First-principles data

crystal  symmetry  functional  result
SbB3O6  C2  r2SCAN+rVV10  cell volume V (Z = 2) 213.8 Å³
Ta-Ru-Fe compound Ta₂RuFe  P4/mmm  DFT-PBE  cell volume V 60.97 Å³; number of formula units Z 1; volume per atom 15.24 Å³
beryllium zinc selenide BeZn₂Se₃  P3m1  BEEF-vdW  cell volume V (Z = 1) 131.2 Å³; volume per atom 21.86 Å³
cadmium zinc oxide CdZnO₂  Cmmm  PBE+D3(BJ)  cell volume V (16 atoms) 236.4 Å³